| crystal | space group | method | remark | lattice constant c [Å] |
|---|---|---|---|---|
| C₇H₃F₂P | P2₁/m | r²SCAN+D3(BJ) | doubtful: two programs disagree under rVV10 | 11.46 |